Calculated properties

According to r²SCAN+rVV10, amorphous boron silicon yttrium oxynitride (B0.58Si0.24Y0.18O0.76N0.573) (remark: a learned potential made the glass) has a harmonic specific heat at 500 K of 0.887 kJ/(kg K) and a harmonic specific heat at 600 K of 0.954 kJ/(kg K).
At the r²SCAN level, ScPdPtSn (#216) shows a L* value of 74, a CIELAB a* of 9, a CIE 1976 b* coordinate of 15 and a CIELAB chroma of 18.
According to r²SCAN, Ni9CuGa2 (P4/mmm) has a ρλ along the worst axis of 15.3 ×10⁻¹⁶ Ω m² and a spin polarization P of the electric current of 45 %.
According to r²SCAN shifted to the HSE06 gap, Cd2PtPuO6 (#12) has a n∞ of 2.67, an optical permittivity ε_opt of 7.12, a refractive index at a wavelength of 589 nm of 2.40, a long-wavelength refractive-index anisotropy of 0.374, a double refraction for 589 nm light of 0.586 and a direct absorption onset at α = 1 μm⁻¹ of 1.66 eV.
According to rev-vdW-DF2, K2GeAs2 (#72) has an enthalpy of formation of -0.4 eV/atom.
According to r²SCAN+U+rVV10, MgInTiCl6 (#9) has a spin splitting between the valence band edges of 0.13 eV and a CBM offset between the two spin channels of 0.62 eV.
According to B1WC, Rb2TlRhF6 (Fm-3m) has a cell volume per atom of 19 A^3/atom.
According to r²SCAN, Na2ZnSbH (#11) has an enthalpy of formation of -0.4 eV/atom.
According to r²SCAN, Sm2(CN2)3 (#12) has a vibrational contribution to the free energy at 50 K of 107 meV per atom, a vibrational contribution to the free energy at 100 K of 105 meV per atom, a vibrational contribution to the free energy at 200 K of 97 meV per atom, a vibrational contribution to the free energy at 298 K of 81 meV per atom, a vibrational contribution to the free energy at 600 K of 3 meV per atom and a vibrational contribution to the free energy at 1000 K of -150 meV per atom.
According to PBEsol+DMFT, CrAu2Ni (#119) (at the lattice parameters of CrPt2Ni) has a maximum long-time d-shell magnetic moment in the paramagnetic phase of 3.806 μ_B and a max. d-shell μ_inst of 3.981 μ_B.
At the r²SCAN level, W3Ge (#223) shows an electronic density of states at the Fermi level N(EF) of 0.41 per eV per atom.
At the GGA-PBEsol level, monoclinic hafnium oxide ((001) plane strained biaxially by -1.5%) shows a strain energy of 7.347 meV per atom and an average in-plane stress (tensile positive) of -6.813 GPa.
At the r²SCAN level, Hf3SnO8 (#3) shows an electron effective mass at 34° from the normal to the ab plane of 0.95 m_0, an electron effective mass along [010] of 0.96 m_0 and an electron m* at 34° relative to the a axis of 1.9 m_0.
At the r²SCAN level, Tl3Ga9O2S13 (#174) (remark: signs depend on the cell's orientation) shows an ionic contribution to the electro-optic coefficient r11 of -2.28 pm/V and an ionic contribution to the electro-optic coefficient r22 of 1.11 pm/V.
At the r²SCAN level, ReB2-type ruthenium diboride shows a number of electrons in occupied 4d states per Ru atom of 7.0, an occupied Ru 4d band centre relative to EF of -4.52 eV, a number of electrons in occupied 2p states per B atom of 2.4 and an occupied B 2p band centre relative to EF of -5.89 eV.
At the r²SCAN level, CaIrO3-type magnesium metagermanate (under 2 GPa pressure) shows an electron effective mass m* of 0.32 m_0.